{"compound": "stannite Cu2CdSnS4", "space_group": "I-42m", "method": "HSE06 with spin–orbit coupling", "undoped Seebeck coefficient (a, 600 K) [μV/K]": -552, "undoped Seebeck coefficient (a, 900 K) [μV/K]": -338, "undoped Seebeck coefficient (c, 600 K) [μV/K]": -622, "undoped Seebeck coefficient (c, 900 K) [μV/K]": -403}
{"compound": "Sr3Al2MoO9", "space_group": "P-3m1", "method": "r²SCAN with spin–orbit coupling", "undoped Seebeck coefficient (900 K) [μV/K]": 36}
{"compound": "AgIn3P2Te2", "space_group": "P-4m2", "method": "r²SCAN with spin–orbit coupling", "remark": "The undoped crystal's own electrons and holes change the coefficient by 10 μV/K or more up to 10¹⁹ per cm³ at 600 K and up to 10²⁰ at 900 K, and the second set's often at heavier doping and lower temperature too. Those values, of which some even have their sign reversed, hang on the gap, and on giving electrons and holes the same relaxation time. r2SCAN usually makes a gap too narrow. HSE06 gives these bands a gap of 0.60 eV", "undoped Seebeck coefficient (a, 300 K) [μV/K]": -277, "undoped Seebeck coefficient (a, 600 K) [μV/K]": -133, "undoped Seebeck coefficient (a, 900 K) [μV/K]": -78, "undoped Seebeck coefficient (c, 300 K) [μV/K]": -402, "undoped Seebeck coefficient (c, 600 K) [μV/K]": -242, "undoped Seebeck coefficient (c, 900 K) [μV/K]": -200}
{"compound": "Pb2PdBr6", "space_group": "P21/c", "method": "r²SCAN with spin–orbit coupling", "remark": "The undoped crystal's own electrons and holes change the coefficient by 10 μV/K or more up to 10¹⁸ per cm³ at 900 K, and the second set's often at heavier doping and lower temperature too. Those values hang on the gap, and on giving electrons and holes the same relaxation time. r2SCAN usually makes a gap too narrow. HSE06 gives these bands a gap of 2.34 eV", "undoped Seebeck coefficient (600 K) [μV/K]": -151}
{"compound": "Cs2PSe5", "space_group": "P-1", "method": "r²SCAN with spin–orbit coupling", "undoped Seebeck coefficient (900 K) [μV/K]": -562}
{"compound": "ZrOTe", "space_group": "P4/nmm", "method": "HSE06 with spin–orbit coupling", "undoped Seebeck coefficient (600 K) [μV/K]": 406, "undoped Seebeck coefficient (900 K) [μV/K]": 310}
{"compound": "tetragonal PdO", "space_group": "P42/mmc", "method": "r²SCAN with spin–orbit coupling", "remark": "The undoped crystal's own electrons and holes change the coefficient by 10 μV/K or more up to 10²¹ per cm³ at 300 K, up to 10²¹ at 600 K and up to 10²¹ at 900 K, and the second set's often at heavier doping and lower temperature too. Those values hang on the overlap, and on giving electrons and holes the same relaxation time. r2SCAN can close a real gap", "undoped Seebeck coefficient (a, 300 K) [μV/K]": 25, "undoped Seebeck coefficient (a, 600 K) [μV/K]": 49, "undoped Seebeck coefficient (a, 900 K) [μV/K]": 63, "undoped Seebeck coefficient (c, 300 K) [μV/K]": -8, "undoped Seebeck coefficient (c, 600 K) [μV/K]": -46, "undoped Seebeck coefficient (c, 900 K) [μV/K]": -70}
{"compound": "Ba2YInTe5", "space_group": "Cmc21", "method": "r²SCAN with spin–orbit coupling", "remark": "The undoped crystal's own electrons and holes change the coefficient by 10 μV/K or more up to 10¹⁸ per cm³ at 900 K, and the second set's often at heavier doping and lower temperature too. Those values hang on the gap, and on giving electrons and holes the same relaxation time. r2SCAN usually makes a gap too narrow. HSE06 gives these bands a gap of 1.14 eV", "undoped Seebeck coefficient (600 K) [μV/K]": -356, "undoped Seebeck coefficient (900 K) [μV/K]": -269}